| formula | space group | method | result |
|---|---|---|---|
| La3Se4 | I-43d | r2SCAN | unit cell volume (28 atoms) 754.6 Å³ |
| MgCd5Se3Te3 | P3m1 | PET-OMAD-S (machine-learned potential) | unit cell volume 371.2 Å³; number of atoms in the cell 12; volume per atom 30.93 Å³ |
| In2GeTe4 | I4 | r²SCAN+rVV10 | unit cell volume (14 atoms) 466.9 Å³ |
| ordered Mg0.25Cd0.5Zn0.25O | Imma | r²SCAN+rVV10 | unit-cell volume (32 atoms) 356.8 Å³ |
| ZnInGaO4 | R3m | r²SCAN+rVV10 | unit-cell volume (hexagonal axes) 242.6 Å³; number of formula units Z 3 |
| Ru5Ge | Cmmm | PBEsol | cell volume V 163.2 Å³; number of atoms in the cell 12; volume per atom 13.60 Å³ |
| Ga3BP3Bi | Amm2 | PBEsol | unit cell volume 321.7 Å³; number of atoms in the cell 16 |
| Ag4In | R-3m | BEEF-vdW | unit cell volume (hexagonal axes, Z = 3) 300.6 Å³ |
| Er2Te5O13 | P-1 | r²SCAN+rVV10 | volume of the conventional unit cell 591.6 Å³; number of atoms in the cell 40 |
| ZrS | P63/mmc | PET-MAD-S 1.6 (machine-learned potential) | unit cell volume 71.50 Å³; number of formula units Z 2 |
| KCl2 | I4/mmm | r2SCAN | volume of the unit cell (12 atoms) 389.1 Å³ |
| InGa3As4 | P-43m | PBE | unit-cell volume 202.6 Å³; number of formula units Z 1; volume per atom 25.33 Å³ |
| Sb16Te3 | R-3m | r²SCAN+rVV10 | volume of the unit cell (hexagonal axes) 1774 Å³; number of formula units Z 3; volume per atom 31.12 Å³ |
| Fe2Co5Si | Pbam | r2SCAN | unit cell volume (Z = 2) 175.7 Å³ |
| TaNiB | P-62m | r2SCAN | conventional cell volume 98.01 Å³; number of formula units Z 3 |
| Hf3MnIr2 | P4/mmm | r2SCAN | cell volume 100.7 Å³; number of formula units Z 1; volume per atom 16.79 Å³ |